Computed values

## amorphous Fe-Ni-P alloy (30 at.% Ni and 24 at.% P, balance Fe)
r²SCAN results
remark: a learned potential made the glass
harmonic heat capacity (500 K): 0.474 J/(g K)
harmonic heat capacity (600 K): 0.479 J/(g K)

## amorphous indium germanium oxide (Ge/(In+Ge) = 0.29)
r²SCAN+rVV10 results
remark: a learned potential made the glass
harmonic heat capacity (100 K): 0.175 J/(g K)
harmonic heat capacity (150 K): 0.253 J/(g K)
harmonic heat capacity (200 K): 0.313 J/(g K)
harmonic heat capacity (250 K): 0.358 J/(g K)
harmonic heat capacity (300 K): 0.391 J/(g K)
harmonic heat capacity (400 K): 0.433 J/(g K)

## amorphous Co-B-Fe alloy (34 at.% B and 21 at.% Fe, balance Co)
r²SCAN results
remark: a learned potential made the glass
harmonic heat capacity (100 K): 0.217 J/(g K)
harmonic heat capacity (150 K): 0.325 J/(g K)
harmonic heat capacity (200 K): 0.399 J/(g K)
harmonic heat capacity (250 K): 0.449 J/(g K)
harmonic heat capacity (300 K): 0.484 J/(g K)
harmonic heat capacity (400 K): 0.526 J/(g K)

## a-(Zr₀.₆₃Hf₀.₃₇)O₂
r²SCAN+rVV10 results
remark: a learned potential made the glass
harmonic heat capacity (100 K): 0.145 J/(g K)
harmonic heat capacity (150 K): 0.224 J/(g K)
harmonic heat capacity (200 K): 0.286 J/(g K)
harmonic heat capacity (250 K): 0.332 J/(g K)
harmonic heat capacity (300 K): 0.365 J/(g K)
harmonic heat capacity (400 K): 0.407 J/(g K)

## a-GeTeSe (atomic ratio Ge:Te:Se = 50:20:30)
r²SCAN+rVV10 results
remark: a learned potential made the glass
harmonic heat capacity (500 K): 0.287 J/(g K)
harmonic heat capacity (600 K): 0.288 J/(g K)

## amorphous Sb15Si14Se71
r²SCAN+rVV10 results
remark: a learned potential made the glass
harmonic heat capacity (500 K): 0.310 J/(g K)
harmonic heat capacity (600 K): 0.313 J/(g K)

## amorphous Ta48Al27Hf25 oxide
r²SCAN+rVV10 results
remark: a learned potential made the glass
harmonic heat capacity (100 K): 0.130 J/(g K)
harmonic heat capacity (150 K): 0.196 J/(g K)
harmonic heat capacity (200 K): 0.250 J/(g K)
harmonic heat capacity (250 K): 0.291 J/(g K)
harmonic heat capacity (300 K): 0.323 J/(g K)
harmonic heat capacity (400 K): 0.366 J/(g K)

## amorphous hafnium niobium oxide (Hf₀.₇₇Nb₀.₂₃O₂.₁₁₅)
r²SCAN+rVV10 results
remark: a learned potential made the glass
harmonic heat capacity (100 K): 0.127 J/(g K)
harmonic heat capacity (150 K): 0.190 J/(g K)
harmonic heat capacity (200 K): 0.239 J/(g K)
harmonic heat capacity (250 K): 0.276 J/(g K)
harmonic heat capacity (300 K): 0.304 J/(g K)
harmonic heat capacity (400 K): 0.339 J/(g K)

## amorphous Sn51In23Hf17Zn9 oxide
r²SCAN+rVV10 results
remark: a learned potential made the glass
harmonic heat capacity (100 K): 0.152 J/(g K)
harmonic heat capacity (150 K): 0.223 J/(g K)
harmonic heat capacity (200 K): 0.279 J/(g K)
harmonic heat capacity (250 K): 0.321 J/(g K)
harmonic heat capacity (300 K): 0.351 J/(g K)
harmonic heat capacity (400 K): 0.390 J/(g K)

## amorphous B40Mo37W13N10
r²SCAN results
remark: a learned potential made the glass
harmonic heat capacity (500 K): 0.340 J/(g K)
harmonic heat capacity (600 K): 0.352 J/(g K)

## a-SiZrLaON (26.5 at.% Si, 7.6 at.% Zr, 6 at.% La, 24.5 at.% O and 35.3 at.% N)
r²SCAN+rVV10 results
remark: a learned potential made the glass
harmonic heat capacity (100 K): 0.176 J/(g K)
harmonic heat capacity (150 K): 0.279 J/(g K)
harmonic heat capacity (200 K): 0.368 J/(g K)
harmonic heat capacity (250 K): 0.441 J/(g K)
harmonic heat capacity (300 K): 0.501 J/(g K)
harmonic heat capacity (400 K): 0.589 J/(g K)

## amorphous boron silicon yttrium zinc oxide (Si/(B+Si+Y+Zn) = 0.18, Y/(B+Si+Y+Zn) = 0.18, Zn/(B+Si+Y+Zn) = 0.06)
r²SCAN+rVV10 results
remark: a learned potential made the glass
harmonic heat capacity (500 K): 0.867 J/(g K)
harmonic heat capacity (600 K): 0.927 J/(g K)

## a-Se-Ge-Sb (25 at.% Ge and 18 at.% Sb, balance Se)
r²SCAN+rVV10 results
remark: a learned potential made the glass
harmonic heat capacity (500 K): 0.288 J/(g K)
harmonic heat capacity (600 K): 0.290 J/(g K)

## amorphous zirconium titanium oxide (Zr₀.₇Ti₀.₃O₂)
r²SCAN+rVV10 results
remark: a learned potential made the glass
harmonic heat capacity (500 K): 0.604 J/(g K)
harmonic heat capacity (600 K): 0.625 J/(g K)

## amorphous Ge30Se48Te22
r²SCAN+rVV10 results
remark: a learned potential made the glass
harmonic heat capacity (100 K): 0.201 J/(g K)
harmonic heat capacity (150 K): 0.237 J/(g K)
harmonic heat capacity (200 K): 0.255 J/(g K)
harmonic heat capacity (250 K): 0.265 J/(g K)
harmonic heat capacity (300 K): 0.270 J/(g K)
harmonic heat capacity (400 K): 0.276 J/(g K)

## amorphous Si58La30Ca12 oxide
r²SCAN+rVV10 results
remark: a learned potential made the glass
harmonic heat capacity (100 K): 0.218 J/(g K)
harmonic heat capacity (150 K): 0.321 J/(g K)
harmonic heat capacity (200 K): 0.400 J/(g K)
harmonic heat capacity (250 K): 0.462 J/(g K)
harmonic heat capacity (300 K): 0.512 J/(g K)
harmonic heat capacity (400 K): 0.584 J/(g K)